Calculations on LaCrSbO₆ (space group C2, #5) with r²SCAN+U yield a magnetic moment of 0.00 μB per formula unit.
With DFT (PBE), we obtain for EuNi₂GaSi (space group I4mm, #107) (remark: another spin order may be lower) a magnetic moment of 6.93 μB per formula unit.
Calculations on Ba5(BO3)3Br (space group C2221) with r2SCAN meta-GGA yield a magnetic moment of 0.00 μB per formula unit.
With r2SCAN meta-GGA, we obtain for Zr₄TiN₅ (space group I4/m, #87) a magnetic moment of 0.00 μB per formula unit.
With r2SCAN meta-GGA, we obtain for InTa₂S₄ (space group Pmm2, #25) a magnetic moment of 0.00 μB per formula unit.
With r2SCAN meta-GGA, we obtain for Li₂Fe₃Ni₉Si₄P₃ (space group P6̄, #174) a magnetic moment of 6.34 μB per formula unit.
Calculations on CsErSe₂ (space group R3̄m, #166) with DFT (PBEsol) (remark: other calculations of this phase find no net moment) yield a magnetic moment of 2.95 μB per formula unit.
With PBEsol+SOC, we obtain for Fe₂AgS₄ (space group Fd3̄m, #227) (remark: not the ground state) a magnetic moment of 2.80 μB per formula unit.